formula & symmetry & theory & n-type DOS effective mass [m₀] & NC (300 K) [cm⁻³] & energy separation between the two lowest conduction bands [eV] & hole eff. mass [m₀] & hole DOS mass mdh [m₀] & valence band effective density of states Nv at 300 K [cm⁻³] \\
\hline
CdHfBr6 & P-31c & r²SCAN+rVV10 & 3.3 & 1.5e+20 & 0.00 & 3.4 & 11 & 9.5e+20 \\
CsHgAsSe3 & P2_1/c & r²SCAN+rVV10 & 1.9 & 6.5e+19 & 0.00 & 2.1 & 3.8 & 1.8e+20 \\